Calculated properties

With r²SCAN, we obtain for GaRhTi₂ (space group P4/mmm) a shear modulus μ of 40.5 GPa, a modulus of elasticity in tension of 112 GPa, a Poisson ratio (ν) of 0.38, a crystallographic density D_x of 7.37 g cm⁻³, a K of 153 GPa and a universal anisotropy index A^U of 3.8.